V6CrNi (Cmmm); r²SCAN; occupation n_3d per V atom: 4.0; occupied V 3d band center relative to the Fermi level: -1.61 eV; occupation n_3d per Cr atom: 5.3; occupied Cr 3d band center relative to the Fermi level: -1.65 eV; occupation n_3d per Ni atom: 8.7; occupied Ni 3d band center relative to the Fermi level: -2.78 eV
In15Sn4Bi (#123); r²SCAN; occupation n_5p per Sn atom: 2.3; occupied Sn 5p band center relative to the Fermi level: -3.02 eV; occupation n_6s per Bi atom: 1.8; occupied Bi 6s band center relative to the Fermi level: -10.65 eV; occupation n_6p per Bi atom: 3.0; occupied Bi 6p band center relative to the Fermi level: -2.82 eV
Ga2GeTe (#122); LDA; wavenumber of the lowest-lying optical phonon at the Brillouin zone centre (negative if imaginary): 56.06 cm-1
MgCd5As4 (#88); r2SCAN+rVV10; enthalpy of formation: -0.26 eV atom⁻¹
ZnGa2Se4 (100)/Ba3P2O8 (01-15) interface; r2SCAN+rVV10; work of interfacial separation: 0.285 J/m²; shortest nearest-neighbor distance across the interface: 3.02 Å; interface dipole barrier: -0.336 eV
SrIn2O4 (#62), 300 K; r²SCAN; median group velocity of heat-carrying phonons along the direction of highest thermal conductivity: 2.2 km/s; median lifetime of the phonons responsible for heat conduction along the easiest heat-flow direction: 6.4 ps
K6Bi2O (#148), (3-1-21) slab; r2SCAN+rVV10; surface formation energy: 0.32 J/m²
TiCoSi (#216); r²SCAN; density: 5.27 g/cm3; E_hull (compound itself excluded from the hull): 221 meV per atom; cohesive energy per atom: 5.22 eV atom⁻¹; DOS(EF): 0.79 per eV per atom
CaPd2Al3 (#191); r²SCAN; intraband plasma frequency: 5.55 eV; square root of the mean-square Fermi velocity: 6.47 ×10⁵ m/s; resistivity–mean free path product (ρλ): 11.6 ×10⁻¹⁶ Ω m²; minimum unscreened plasma frequency: 5.44 eV; maximum Drude plasma frequency: 5.75 eV; ρ × λ (best axis): 11.5 ×10⁻¹⁶ Ω m²
HfMn (#221); r²SCAN; nearest-neighbour bond length d(Hf–Mn): 2.85 Å
K2RbTlCd2Si2S8 (P222); r²SCAN (remark: doubtful: the cell and its end members may not have kept one structure); energy relative to the composition-weighted average of KTlCdSiS4 and KRbCdSiS4 in their I222 forms: 1.159 meV per atom
LuCoZn (#74), lattice parameters set to ScCoZn values; PET-OMat-S (machine-learned potential) (remark: without LO-TO splitting); highest Γ-point phonon frequency: 313 cm-1
Si3CoPt4 (C2/m); GGA-PBEsol; mean bond length between the Si site and its 12 nearest neighbours: 2.739 Å
Rb3CaY3Te7 (R3m), (0001) surface; r2SCAN+rVV10 (remark: may be polar); surface formation energy: 0.51 J/m²
BaMg4Au2 (P42/mnm); r²SCAN; reflectance at 450 nm: 69 %; reflectance at 550 nm: 72 %; reflectance at 633 nm: 71 %; reflectance at 650 nm: 71 %
Mn2Rh3Si (#65); r²SCAN; second-order elastic constant C11: 337 GPa; second-order elastic constant C12: 130 GPa; second-order elastic constant C13: 139 GPa; second-order elastic constant C22: 347 GPa; second-order elastic constant C23: 140 GPa; second-order elastic constant C33: 294 GPa
SrHCl3 (#14); r²SCAN; energy above hull (E_hull): 23 meV per atom; cohesive energy per atom: 3.53 eV atom⁻¹; density: 2.70 g/cm3
SrAl4O7 (#15), Ti atom occupying an Al lattice site, Wyckoff site 8f, x = 0.17, y = 0.09, z = 0.79, optimal growth conditions for forming this defect; r2SCAN with HSE06 band edges; E_form at the VBM (q = +1): -2.73 eV; E_form at the VBM (q = -1): 7.24 eV
Cs2MnF4 (#139), 300 K; r2SCAN+U; median mean free path Λ of thermal energy carriers: 16 nm; median heat-carrier speed: 1.8 km/s; τ_median of heat-conducting phonons: 7.4 ps
Na5AuSb2 (R-3m); r2SCAN+rVV10 shifted to the HSE06 gap; calculated onset energy in excess of the band gap Eg: 0.88 eV; direct absorption onset at α = 10 μm⁻¹: 1.84 eV; theoretical maximum power conversion efficiency of a 0.5 μm thick solar cell from direct absorption: 9.9 %
Nb3Hg2 (#139); HISS; atomic volume: 18.9 Å³/atom
Zr6NiGa2 (#189); WC; density of states within about 0.2 eV of the Fermi energy: 1.112 states/eV per atom
C7H16N2O4S (P-1); r2SCAN+rVV10; S-site Vzz: -2.93 ×10²¹ V/m²; EFG asymmetry parameter η at the S site: 0.38; unsigned quadrupole coupling constant (QCC) of S: 4.92 MHz; highest-frequency S NQR line: 2.52 MHz
ScSiSe3 (#162); rVV10; wavenumber of the lowest-lying optical phonon at the Brillouin zone centre (negative if imaginary): 70.86 cm-1
Rb2Au2ThSe4 (#12); r2SCAN+rVV10; unsigned quadrupole coupling constant (QCC) of Th: 1208 MHz; highest-frequency Th NQR line: 343 MHz
Hf2Co2SnSb (I-42d); r²SCAN (remark: the magnetic order is undecided); net magnetization: 0.00 μ_B/atom
Zn2SiO4 (I-42d), interstitial H; r2SCAN with HSE06 band edges; transition level (+/-) above Ev: 4.05 eV; transition level (+/-) below Ec: 0.69 eV
LaNi2Al3 (Cmcm); r²SCAN; La-site Vzz: -14.6 ×10²¹ V/m²; EFG asymmetry parameter η at the La site: 0.51; unsigned quadrupole coupling constant (QCC) of La: 72.8 MHz; highest-frequency La NQR line: 15.2 MHz; Ni-site Vzz: -2.41 ×10²¹ V/m²; EFG asymmetry parameter η at the Ni site: 0.32
Sc2Co2In (#71); r2SCAN + spin-orbit coupling; orbital magnetic moment of scandium with spins along the b axis: 0.001 Bohr magnetons; orbital magnetic moment of cobalt with spins along the b axis: 0.054 Bohr magnetons; Co orbital moment for magnetization along the a axis: 0.044 Bohr magnetons
Ti6Mn5Si (Pmmn); r²SCAN; Si-site Vzz: 0.61 ×10²¹ V/m²; EFG asymmetry parameter η at the Si site: 0.80
V4Mn3Ru (#47); r²SCAN; net magnetization: 0.05 μ_B/atom
LiSnBr3 (P21/m); HISS; calculated E_gap: 3.55 eV